At the r2SCAN level, tetragonal Ti4Li3O8 (No. 115) (wavelength: 555, thickness: 200) shows an a* (redness/greenness) of 35, a CIE 1976 colour parameter b* of 10, a chroma √(a*² + b*²) of 37 and a flat-surface solar absorptance of 56 %.